When AuInMoS4 in P2 is calculated with r²SCAN+rVV10, the net magnetic moment per formula unit is 0.00 μB.
We ran r²SCAN on MnFe2Au in Pmm2 (remark: not the ground state) and found that its total spin moment per formula unit is 9.53 μB.
We ran GGA-PBEsol on Nb3Cr2N5 in C2/m (remark: another spin order may be lower) and found that its magnetic moment is 5.31 μB/formula unit.
When GdRuO3 in Cmcm is calculated with r²SCAN, the magnetic moment is 0.00 μB per formula unit.
When Ti3PtC2 in P63/mmc is calculated with r²SCAN, the net moment is 0.00 μB per formula unit.
When AgTcF7 in P-1 is calculated with r²SCAN+rVV10, the net moment is 3.00 μB per formula unit.
We ran r²SCAN on Tm4RhHg3 in Im-3m (remark: 4f moments left out) and found that its total magnetic moment is 0.00 μB/formula unit.
When Cu4Mn3FeIn8O20 in Pm is calculated with r²SCAN+U, the net magnetic moment is 0.00 μB/formula unit.